r2SCAN+rVV10 run on Bi3SbS6 (Pm) finished: decomposition energy ΔE_d (compound minus competing phases) = 29 meV/atom
r2SCAN meta-GGA run on Sr₂Zn₂TiN₄ (No. 14) finished: decomposition energy ΔE_d (compound minus competing phases) = 37 meV/atom, cohesive energy (E_coh) = 4.29 eV/atom
r2SCAN+U run on LiCu₃Mn₅O₁₂ (No. 24) finished: decomposition energy ΔE_d (compound minus competing phases) = 22 meV/atom
r2SCAN meta-GGA run on Pd2AgBi (Fm-3m) (remark: with spin-orbit coupling) finished: decomposition energy ΔE_d (compound minus competing phases) = 35 meV/atom
r2SCAN meta-GGA run on Si7As5 (P2/m) finished: decomposition energy ΔE_d (compound minus competing phases) = 19 meV/atom
r2SCAN meta-GGA run on InWO (P-3) finished: decomposition energy ΔE_d (compound minus competing phases) = 78 meV/atom, cohesive energy (E_coh) = 5.38 eV/atom, electronic density of states at the Fermi level N(E_F) = 0.31 per eV per atom
r2SCAN meta-GGA run on LaWB4 (Pbam) (remark: with spin-orbit coupling) finished: decomposition energy ΔE_d (compound minus competing phases) = 41 meV/atom
r2SCAN+U run on BiSc₁₁W₁₂O₄₈ (No. 10) (remark: with spin-orbit coupling) finished: decomposition energy ΔE_d (compound minus competing phases) = 27 meV/atom
r2SCAN+rVV10 run on sodium thallide (No. 63) (remark: with spin-orbit coupling) finished: decomposition energy ΔE_d (compound minus competing phases) = 65 meV/atom
r2SCAN+rVV10 run on MgRhBi (No. 62) (remark: with spin-orbit coupling) finished: decomposition energy ΔE_d (compound minus competing phases) = 141 meV/atom